We ran r²SCAN+U on ZnMnO2 (space group I-42d) and found that its conventional cell volume (Z = 4) is 200.2 Å³. When MgCu$_2$Cd intermetallic (space group Fm$\bar{3}$m, no. 225) is calculated with HSE, the conventional cell volume (16 atoms) is 253.5 Å³ and the volume per atom is 15.84 Å³. When Na10YbSn12 (space group I-43m) is calculated with r²SCAN, the conventional cell volume (46 atoms) is 1403 Å³. When KIF (space group I4/mmm, no. 139) is calculated with WC, the conventional cell volume (12 atoms) is 319.2 Å³. We ran r²SCAN on Be$_2$SiGePSbAs$_2$ (space group P1, no. 1) and found that its conventional cell volume is 321.1 Å³ and its number of formula units Z is 2. We ran B1WC on CoPS (space group Pmn2$_1$, no. 31) and found that its conventional cell volume is 77.70 Å³ and its number of formula units Z is 2. When the potassium gold iodide KAuI$_2$ (space group P6$_3$/mmc, no. 194) is calculated with HISS+SOC, the conventional cell volume (Z = 2) is 447.9 Å³. We ran r²SCAN on GdMg$_2$Co intermetallic (space group Cmcm, no. 63) and found that its conventional cell volume (Z = 4) is 342.6 Å³. We ran r²SCAN on SrLa$_3$GeSe$_3$ (space group Pm$\bar{3}$m, no. 221) and found that its conventional cell volume is 236.7 Å³ and its number of atoms in the cell is 8. When the lanthanum iron aluminum oxide La$_2$FeAlO$_6$ (space group P4/mmm, no. 123) is calculated with DFT-LDA, the conventional cell volume is 104.7 Å³ and the number of atoms in the cell is 10. We ran r²SCAN on Ru$_2$AgZn$_9$ intermetallic (space group P4/mmm, no. 123) and found that its conventional cell volume (Z = 1) is 166.6 Å³. We ran r²SCAN+U on FeTiTaO6 (space group P42nm) and found that its conventional cell volume (18 atoms) is 196.2 Å³. When SrCoO$_2$F (space group P2$_1$, no. 4) is calculated with r²SCAN+U, the conventional cell volume (Z = 2) is 147.0 Å³. When the neodymium cobalt silicide NdCoSi (space group P4/nmm, no. 129) is calculated with r²SCAN+rVV10, the conventional cell volume (6 atoms) is 112.4 Å³ and the volume per atom is 18.74 Å³. When ScGeBi (space group Cmcm, no. 63) is calculated with r²SCAN, the conventional cell volume is 295.4 Å³ and the number of atoms in the cell is 12. When InSn$_2$Bi intermetallic (space group Pmmn, no. 59) is calculated with r²SCAN+rVV10, the conventional cell volume (Z = 2) is 225.1 Å³. We ran r²SCAN on Mg$_3$Si$_9$B$_{36}$C (space group R3m, no. 160) and found that its conventional cell volume (hexagonal axes, 147 atoms) is 1442 Å³. We ran r²SCAN+rVV10 on the lanthanum gadolinium oxide La$_3$GdO (space group Pm$\bar{3}$m, no. 221) and found that its conventional cell volume is 138.4 Å³ and its number of atoms in the cell is 5. We ran GGA-PBEsol on Sr2CoVO6 (space group Fm-3m) and found that its conventional cell volume (40 atoms) is 428.2 Å³. We ran DFT-LDA on the zinc telluride ZnTe (space group P6$_4$22, no. 181) and found that its conventional cell volume (6 atoms) is 148.1 Å³. When CaZnGeSb$_2$ (space group P$\bar{6}$m2, no. 187) is calculated with DFT-LDA, the conventional cell volume is 274.3 Å³ and the number of formula units Z is 2. When wurtz-stannite Li$_2$CdSnS$_4$ is calculated with PET-MAD-S 1.6 (machine-learned potential), the conventional cell volume (16 atoms) is 365.3 Å³. We ran r²SCAN+D3(BJ)-ATM on MgRuGa intermetallic (space group Amm2, no. 38) and found that its conventional cell volume (Z = 4) is 175.5 Å³. We ran PBEsol+D3(BJ) on the aluminum tin selenide AlSnSe$_3$ (space group P$\bar{3}$1m, no. 162) and found that its conventional cell volume (Z = 2) is 236.6 Å³. We ran GFN1-xTB (tight binding) on zinc-blende SiGe (space group F-43m) and found that its conventional cell volume (8 atoms) is 185.1 Å³. We ran LC-ωPBE+SOC on TlAsS$_2$ (space group R3m, no. 160) and found that its conventional cell volume (hexagonal axes) is 279.0 Å³ and its number of atoms in the cell is 12. When Li2Mg3F8 (space group Cmce) is calculated with r²SCAN, the conventional cell volume is 570.4 Å³, the number of atoms in the cell is 52 and the volume per atom is 10.97 Å³. We ran r²SCAN+rVV10 on CaGaBi$_2$ intermetallic (space group P4/mmm, no. 123) and found that its conventional cell volume is 109.2 Å³ and its number of atoms in the cell is 4. We ran r²SCAN on MgAgAl$_3$ intermetallic (space group P2$_1$/m, no. 11) and found that its conventional cell volume is 179.6 Å³ and its number of atoms in the cell is 10. When Nb2ZrC3 (space group P-3m1) is calculated with optB88-vdW, the conventional cell volume (Z = 1) is 71.11 Å³. We ran GGA-PBEsol on Ti$_2$Ru$_3$Al intermetallic (space group P4/mmm, no. 123) and found that its conventional cell volume (Z = 1) is 82.90 Å³. We ran r²SCAN on the cesium protactinium plutonium oxide Cs$_2$Pa$_3$PuO$_{12}$ (space group R$\bar{3}$m, no. 166) and found that its conventional cell volume (hexagonal axes) is 1081 Å³ and its number of atoms in the cell is 54.